Simulation summary

1. tetragonal ScCu4Al8 [I4/mmm, No. 139]: DFT (r2SCAN) unit-cell volume 378.8 Å³, number of formula units Z 2
2. ZrAuGa [F-43m]: WC unit cell volume 241.9 Å³, number of atoms in the cell 12
3. In4C3 [I-43d]: r2SCAN+rVV10 unit-cell volume 532.3 Å³, number of formula units Z 4, volume per atom 19.01 Å³
4. wurtzite AlP: PET-OMAD-S (machine-learned potential) unit-cell volume 81.92 Å³, number of atoms in the cell 4, volume per atom 20.48 Å³
5. Ba2AuAs [R-3m]: DFT (PBEsol) unit cell volume (hexagonal axes, Z = 3) 432.1 Å³
6. tetragonal MnPt7Ge2 [I4/mmm, No. 139]: DFT (r2SCAN) volume of the unit cell 319.6 Å³, number of formula units Z 2
7. Sc2CoRh3Sn2 [Fmmm]: DFT (PBEsol) unit-cell volume (32 atoms) 505.8 Å³
8. Zr2Au4Cd3 [C2/m]: PET-MAD-S 1.6 (machine-learned potential) volume of the unit cell (18 atoms) 350.1 Å³
9. tetragonal CsFe2As2 [I4/mmm, No. 139]: MACE-MPA-0 (machine-learned potential) unit cell volume 220.7 Å³, number of formula units Z 2, volume per atom 22.07 Å³
10. Ba2SrPbTe4 [P2/m]: PET-MAD-S 1.6 (machine-learned potential) cell volume V 317.2 Å³, number of atoms in the cell 8
11. Tl8Ga [C2/m]: hybrid DFT (HSE06) volume of the conventional unit cell (Z = 2) 523.7 Å³
12. orthorhombic LaSi [Cmcm, No. 63]: r2SCAN+D3(BJ) cell volume V 404.7 Å³, number of formula units Z 8, volume per atom 25.29 Å³
13. orthorhombic Hf6CN5 [Cmmm, No. 65]: PET-MAD-S 1.6 (machine-learned potential) unit cell volume (24 atoms) 282.7 Å³
14. BaBi2O4 [R-3m]: rVV10 volume of the conventional unit cell (hexagonal axes, 21 atoms) 439.2 Å³, volume per atom 20.91 Å³
15. orthorhombic Ga3P2As [Pmn2_1, No. 31]: PET-OMAD-S (machine-learned potential) conventional cell volume (12 atoms) 251.1 Å³
16. orthorhombic Al4NAs3 [Amm2, No. 38]: HSEsol cell volume V (Z = 2) 301.2 Å³
17. rhombohedral Hg2NF [R3m, No. 160]: PET-MAD-S 1.6 (machine-learned potential) unit cell volume (hexagonal axes, 12 atoms) 231.7 Å³, volume per atom 19.31 Å³
18. rhombohedral In5NAs3Sb [R3m, No. 160]: DFT (PBEsol) cell volume (hexagonal axes) 799.4 Å³, number of atoms in the cell 30
19. tetragonal BaCo2GeO6 [I4/mmm, No. 139]: r2SCAN+U unit cell volume (Z = 4) 544.0 Å³
20. triclinic H3CdSI3 [P1, No. 1]: rVV10 cell volume 229.6 Å³, number of formula units Z 1
21. hexagonal Zr2At3Br3 [P-62m, No. 189]: r2SCAN+rVV10 volume of the unit cell (Z = 1) 297.9 Å³, volume per atom 37.24 Å³
22. tetragonal TlAlSe2 [I4/mcm, No. 140]: PBEsol+D3 volume of the conventional unit cell (Z = 4) 401.1 Å³
23. ZnMnO3 [R-3]: r2SCAN+U unit cell volume (hexagonal axes) 293.1 Å³, number of formula units Z 6
24. pyrite-type OsS2: r2SCAN0 cell volume 175.6 Å³, number of formula units Z 4